With MACE-MPA-0+D3(BJ) (machine-learned potential), we obtain for LiBO2 in #15 a unit cell volume (16 atoms) of 155.8 Å³.
With DFT-r2SCAN, we obtain for NaBaCoC2 in P3m1 a unit-cell volume of 103.7 Å³, a number of formula units Z of 1 and a volume per atom of 20.74 Å³.
Calculations on BaCuGa2 in #63 with MACE-MPA-0 (machine-learned potential) yield a unit cell volume of 374.7 Å³ and a number of atoms in the cell of 16.
Calculations on YBaCuFeO5 in #99 with CHGNet 0.3.0 (machine-learned potential) yield a volume of the unit cell (9 atoms) of 123.1 Å³ and a volume per atom of 13.68 Å³.
Calculations on Ni3AgCu4 in #25 with HSE03 (remark: doubtful) yield a volume of the conventional unit cell (Z = 1) of 101.7 Å³.
With PET-OMat-S (machine-learned potential), we obtain for FeB4 in #71 a unit cell volume of 72.62 Å³, a number of atoms in the cell of 10 and a volume per atom of 7.262 Å³.
With DFT-r2SCAN, we obtain for CsRbK2Pt2Te4 in #5 a unit-cell volume of 703.3 Å³ and a number of formula units Z of 2.
With DFT-r2SCAN, we obtain for ThRu2Ge2 in #139 a unit cell volume of 182.3 Å³ and a number of atoms in the cell of 10.
Calculations on ScAgSe2 in #113 with DFT-PBEsol yield a cell volume V (Z = 2) of 167.7 Å³.
Calculations on NaNO3 in #9 with DFT-r2SCAN yield a unit cell volume (20 atoms) of 242.4 Å³.
With DFT-r2SCAN, we obtain for InGaAlN3 in #156 a conventional cell volume of 74.53 Å³ and a number of formula units Z of 1.
With MACE-MPA-0 (machine-learned potential), we obtain for HfFe4Zn2Ge in #123 a conventional cell volume (Z = 1) of 106.3 Å³ and a volume per atom of 13.28 Å³.